Computed values

Formula & Space group & Method & Remark & Result \\
\hline
triclinic As7B55BeSi7 & P1 & r2SCAN+rVV10 & - & total magnetic moment 0.00 μB per formula unit \\
Mg23ZnSb4As4N8 & Pmm2 & DFT-r2SCAN & - & M_tot per f.u. 0.00 μ_B \\
monoclinic F2Ga2O10S3 & C2 & r2SCAN+rVV10 & - & net moment 0.00 μB/formula unit \\
monoclinic PbCrF4 (lead chromium fluoride) & C2/m & DD-r2SCANH & another spin order may be lower & magnetic moment 4.00 μB per formula unit \\
monoclinic Cu2InSe3 (copper indium selenide) & Cc & DFT-r2SCAN & - & total spin moment 0.00 μB/formula unit \\
monoclinic TiMn2S6 (titanium manganese sulfide) & C2/m & rev-vdW-DF2 & other calculations of this phase find no net moment & magnetic moment 5.46 μB per formula unit \\
KMnSe2 & C2/c & DFT-PBEsol & - & net magnetisation 0.00 μB per formula unit \\
Mg5VO6 & C2/m & r2SCAN+U & - & total magnetic moment 0.00 μB/formula unit \\
OsGaCl6 & R-3m & HSE12 & not the ground state & net moment per formula unit 0.00 μB \\
tetragonal TiVPd8 intermetallic & P4/m & HSEsol & another spin order may be lower & net magnetic moment 2.96 μB per formula unit \\
BiCdO2Cl & I4mm & HSE06+D3 & - & magnetic moment per formula unit 0.00 μB \\
MgAl2Se4 & Fd-3m & HSEsol & - & net moment 0.00 μB/formula unit \\
trigonal Cu4AlP2 (copper aluminum phosphide) & P3m1 & r2SCAN+rVV10 & - & total spin moment 0.00 μB/formula unit \\
orthorhombic Pd3CuH2 (palladium copper hydride) & Cmmm & DFT-r2SCAN & - & net magnetisation 0.00 μB per formula unit \\
cubic CoV intermetallic & Pm-3m & DFT-r2SCAN & - & total spin moment 1.97 μB/formula unit \\
α-O4Sr2V & I4/mmm & DFT-r2SCAN & other calculations of this phase find no net moment & total spin moment per formula unit 1.00 μB \\
FeCrGe & P63/mmc & DFT-PBE & another spin order may be lower & total magnetic moment per formula unit 4.02 μB \\
rhombohedral YScCr2O6 (yttrium scandium chromium oxide) & R3 & r2SCAN+U & - & total spin moment per formula unit 0.00 μB \\
trigonal NaCaYF6 (sodium calcium yttrium fluoride) & P3 & r2SCAN+rVV10 & - & net magnetic moment 0.00 μB/formula unit \\
monoclinic ThN2 (thorium dinitride) & C2/c & DFT-r2SCAN & - & M_tot per f.u. 0.00 μ_B \\
trigonal VWSb2 (vanadium tungsten antimonide) & P-3m1 & DFT-PBEsol & another spin order may be lower & net magnetic moment 1.00 μB per formula unit \\
orthorhombic La4O4S3 & Amm2 & DFT-r2SCAN & - & magnetic moment per formula unit 0.00 μB \\
orthorhombic ScInN2 (scandium indium nitride) & Pna2_1 & DFT-HSE06 & - & net moment 0.00 μB/formula unit \\
TiAlO3 & R3m & Hartree-Fock & another spin order may be lower & magnetic moment per formula unit 1.0 μB \\
monoclinic C5H6OS2 & P2_1 & r2SCAN+D4 & - & magnetic moment 0.00 μB per formula unit \\
hexagonal DyCuPb intermetallic & P6_3mc & DFT-HSE06 & other calculations of this phase find no net moment & total magnetic moment per formula unit 5.05 μB \\
SrAu4S3 & Pnma & DFT-r2SCAN & - & magnetic moment per formula unit 0.00 μB \\
cubic Cs2RuI6 (cesium ruthenium iodide) & Fm-3m & HSE12s & another spin order may be lower & magnetic moment 2.00 μB per formula unit \\
Ti2CoNi9 & P4/mmm & DFT-r2SCAN & - & magnetic moment 4.34 μB per formula unit \\
tetragonal Li3CrF4 (lithium chromium fluoride) & P4/mmm & r2SCAN+U & the magnetic order is undecided & M_tot per f.u. 0.26 μ_B \\
SrMgTe2 & P-3m1 & r2SCAN+rVV10 & - & total magnetic moment 0.00 μB/formula unit \\
orthorhombic Cs2MnS2 (cesium manganese sulfide) & Ibam & DFT (LDA) & other calculations of this phase find no net moment & magnetic moment per formula unit 5.0 μB \\